Compound; Symmetry; Theory; Result
RuCuAl; I4mm; GGA-PBE; "volume of the unit cell 79.86 Å³; number of atoms in the cell 6"
C2Nb3P2Zr; P3m1; HSE12s+SOC; volume of the unit cell (8 atoms) 110.4 Å³
NaLi2Au3C6; R32; MS2; "volume of the unit cell (hexagonal axes) 627.1 Å³; number of atoms in the cell 36"
SiS2-type BeBr2; -; optB88-vdW; volume of the unit cell (12 atoms) 316.2 Å³
GeO2; I41/amd; HSE; "volume of the unit cell (12 atoms) 123.7 Å³; volume per atom 10.31 Å³"
CNTiV; R3m; GGA-PBEsol; "volume of the unit cell (hexagonal axes, 12 atoms) 108.9 Å³; volume per atom 9.076 Å³"
Ir2PtRh2; P-3m1; r²SCAN; volume of the unit cell (Z = 1) 71.25 Å³
AlRu; P-6m2; r²SCAN; "volume of the unit cell (2 atoms) 27.64 Å³; volume per atom 13.82 Å³"
IrMg2Zn3; R-3m; r²SCAN; "volume of the unit cell (hexagonal axes) 281.2 Å³; number of formula units Z 3"
Cs6TlGaSb4; P-1; r²SCAN; volume of the unit cell (24 atoms) 1219 Å³
AgBa2IO6; Fm-3m; PBE+D3(BJ); volume of the unit cell (Z = 4) 619.3 Å³
Ti3AlC2; P63/mmc; AM05; volume of the unit cell (12 atoms) 149.4 Å³
zinc-blende BP; F-43m; r2SCANh; volume of the unit cell (Z = 4) 92.96 Å³
Mo5W; C2/m; SevenNet-0 (machine-learned potential); "volume of the unit cell 192.1 Å³; number of formula units Z 2; volume per atom 16.01 Å³"
Y2Mg2Cu15; R-3m; r²SCAN; volume of the unit cell (hexagonal axes, 57 atoms) 800.3 Å³
Mg5Pd; P-62m; HSE03; "volume of the unit cell 118.0 Å³; number of formula units Z 1"